Computed values

cristobalite-type BAsO4 in I-4 by r²SCAN+rVV10 => net moment 0.00 μB/formula unit
Mn2Ni in I4/mmm by r²SCAN (remark: not the ground state) => net moment 6.32 μB/formula unit
CaYSi2 in Amm2 by r²SCAN => net moment 0.00 μB/formula unit
MoCo5RhGa in Pmmm by PBEsol+SOC (remark: another spin order may be lower) => net moment 3.70 μB/formula unit
Cd2Ti4N3 in R-3m by r²SCAN => net moment 0.00 μB/formula unit
SrCu3As2 in C2/m by r²SCAN => net moment 0.00 μB/formula unit
marcasite FeS2 by r²SCAN => net moment 0.00 μB/formula unit
Ti2SnO6 in P42/mnm by r²SCAN => net moment 0.00 μB/formula unit
CsCaP in P4/nmm by r²SCAN+rVV10 => net moment 0.00 μB/formula unit
LiSbO3 in R3c by r²SCAN => net moment 0.00 μB/formula unit
Ir2Ni in Cmmm by r²SCAN (remark: another spin order may be lower) => net moment 1.40 μB/formula unit
Mn2Mo in Fmmm by GAM (remark: doubtful; another spin order may be lower) => net moment 5.36 μB/formula unit
ScIn2Se4 in R-3m by vdW-DF-cx => net moment 0.00 μB/formula unit
NaTiVTe4 in P1 by r²SCAN+rVV10 => net moment 2.2 μB/formula unit
GdTc4Al8 in I4/mmm by PBE+U (remark: another spin order may be lower) => net moment 7.2 μB/formula unit
B3S3F3 in P63/m by optB86b-vdW => net moment 0.00 μB/formula unit
Ti7N3 in R-3m by r²SCAN => net moment 0.00 μB/formula unit
SrYb2(PO4)2·2H2O in C2/m by r²SCAN => net moment 0.00 μB/formula unit
infinite-layer LaNiO2 by vdW-DF2 (remark: in its own antiferromagnetic order) => net moment 0.00 μB/formula unit
Li2Mn2PAs in P4mm by PBE => net moment 0.00 μB/formula unit
Fe3Ni in P63/mmc by LDA (remark: not the ground state) => net moment 8.62 μB/formula unit
KLaFeTaO6 in P4mm by HSE06 (remark: not the ground state) => net moment 5.0 μB/formula unit
Na2RuBr6 in Fm-3m by LDA (remark: another spin order may be lower) => net moment 1.95 μB/formula unit
Ba6Ti3Te2O18 in R-3m by r²SCAN => net moment 0.00 μB/formula unit